Computed values

orthorhombic Sr2Rh2Sn intermetallic [Fdd2] / r2SCAN meta-GGA / energy above hull 39 meV/atom / cohesive energy 4.08 eV/atom / states at Fermi level 0.62 per eV per atom / unenhanced Sommerfeld coefficient 7.35 mJ/(mol K²) / density 6.63 g/cm³ / formation energy with spin-orbit coupling -0.533 eV/atom